Calculated properties

Compound; Symmetry; Method; Separation between the STH level and the top of the valence band [eV]; Self-trapping energy E_ST of a hole [eV]
Sm2Ta2O7Cl2; C2/m; r2SCAN; 1.87; 0.57
BiZrO4; P-1; r2SCAN; 1.06; 0.44